First-principles data

the study of a defect in HSE06 (with r²SCAN+rVV10's lattice and size correction) run on 2H-WSe2 in No. 194, Li on the W site (Li_W) finished: HSE06 acceptor ionisation energy of the defect, measured from the top of the valence band = 0.48 eV, deepest defect level from the nearest band edge (HSE06) = 0.53 eV
r2SCAN run on RuMg3O5 in No. 63 (remark: the magnetic order is undecided) finished: magnetization M = 0.00 μB per atom
PBEsol+U run on RhNiTeO6 in No. 102 finished: frequency of the most intense IR-active phonon = 512 cm^-1, intensity of the strongest infrared line = 2396 km/mol, summed IR intensity ΣI_IR = 9014 km/mol, largest ω_LO among the polar modes = 719 cm^-1
r²SCAN+rVV10 shifted to the HSE06 gap run on Ba6N3H2I in No. 164 finished: calculated absorption threshold measured from the band-gap energy = 0.29 eV, photon energy at which the direct absorption coefficient reaches 10 μm⁻¹ = 2.86 eV, direct optical absorption coefficient α at λ = 589 nm = 0.15 per μm, theoretical maximum power conversion efficiency of a 0.5 μm thick solar cell from direct absorption = 15.4 %
r2SCAN run on VDyB4 in No. 55 finished: unscreened Drude plasma frequency ħω_p = 1.92 eV, minimum unscreened plasma energy over polarizations = 1.49 eV, lowest volume plasmon energy E_p = 20.13 eV, solar absorptance of an opaque sample = 50 %, VLT (10 nm film) = 26 %, width of the hyperbolic region = 0.00 eV
r²SCAN + SOC run on La2AgGaS5 in Cmc21 (remark: The undoped crystal's own electrons and holes change the coefficient by 10 μV/K or more up to 10¹⁸ per cm³ at 900 K, and the second set's often at heavier doping and lower temperature too. Those values hang on the gap, and on giving electrons and holes the same relaxation time. r2SCAN usually makes a gap too narrow. HSE06 gives these bands a gap of 2.11 eV) finished: Seebeck tensor component S_aa at 900 K without doping = -826 uV/K, b-axis Seebeck coefficient α_b (undoped, T = 900 K) = 760 uV/K, undoped c-axis Seebeck coefficient at 900 K = -447 uV/K
r²SCAN + SOC run on ordered Sb2Te1.5Se1.5 in No. 8, electron carriers (remark: The undoped crystal's own electrons and holes change the coefficient by 10 μV/K or more up to 10¹⁸ per cm³ at 300 K, up to 10¹⁹ at 600 K and up to 10¹⁹ at 900 K, and the second set's often at heavier doping and lower temperature too. Those values, of which some even have their sign reversed, hang on the gap, and on giving electrons and holes the same relaxation time. r2SCAN usually makes a gap too narrow. HSE06 gives these bands a gap of 0.06 eV) finished: peak relaxation-time-normalized power factor at 300 K = 6.8 ×10¹⁰ W/(m K² s), peak relaxation-time-normalized power factor at 600 K = 23 ×10¹⁰ W/(m K² s), peak relaxation-time-normalized power factor at 900 K = 41 ×10¹⁰ W/(m K² s)
r²SCAN+rVV10 run on non-crystalline 21.2Nb2O5–8.5SiO2–70.3TeO2 (mol%) (remark: a learned potential made the glass; this method failed its lab check; its conductivities tend to be low) finished: thermal conductivity (Allen-Feldman, 100 K) = 0.319 W/mK, thermal conductivity (Allen-Feldman, 150 K) = 0.420 W/mK, thermal conductivity (Allen-Feldman, 200 K) = 0.490 W/mK, thermal conductivity (Allen-Feldman, 250 K) = 0.541 W/mK, thermal conductivity (Allen-Feldman, 400 K) = 0.627 W/mK, thermal conductivity (Allen-Feldman, 500 K) = 0.655 W/mK
r²SCAN+U run on Li3Co3MnO8 in C2/m finished: magnetization M = 0.00 μB per atom
r²SCAN+rVV10 shifted to the HSE06 gap run on InTmPbBr6 in No. 163 finished: refractive index at 589 nm (E ⊥ c) = 2.16, refractive index n_c at 589 nm = 2.10
r²SCAN+rVV10 run on MgLa2CaO in No. 123 finished: density of states at the Fermi level = 0.78 per eV per atom
r2SCAN run on L10 MnIr in P4/mmm, neutral Ir vacancy, Ir-rich finished: formation energy without structural relaxation = 2.64 eV, total magnetic moment change ΔM = 0.0 μB
PBEsol run on HfInCuO4 in No. 26 finished: DOS within ~0.4 eV of E_F = 0.192 states/eV per atom
r2SCAN run on MgCdZn2S4 in I-42m finished: lowest optical phonon frequency at Γ (imaginary shown as negative) = 76.56 cm^-1, lattice thermal conductivity (κ_xx + κ_yy + κ_zz)/3 at 300 K = 11.34 W/mK, 300 K lattice thermal conductivity (LTC) transverse to the c axis = 11.55 W/mK, c-axis κ_lat at 300 K = 10.91 W/mK, direction-averaged lattice contribution to the thermal conductivity at 300 K with every element isotopically pure = 11.78 W/mK
r²SCAN+rVV10 with HSE06 band edges run on C15 NdPt2(100)/cubic calcium oxide (100) stack (remark: this method failed a lab check: a barrier's change between two metals on one substrate; 4f levels left out) finished: Schottky barrier to the conduction band = 1.87 eV, Schottky barrier to the valence band = 3.45 eV
r²SCAN+rVV10 run on non-crystalline Si0.9Zr0.1O0.348N1.101 (remark: a learned potential made the glass; this method failed its lab check; its conductivities tend to be low) finished: κ_AF at 300 K = 1.16 W/mK, thermal diffusivity coefficient at 300 K = 0.561 mm²/s